Within r2SCAN, ZrFe6Ge6 (Immm) is found to have an energy above hull of 17 meV/atom, a cohesive energy of 4.57 eV/atom, a states at Fermi level of 0.36 per eV per atom, an unenhanced Sommerfeld coefficient of 11.0 mJ/(mol K²) and a density of 7.92 g/cm³.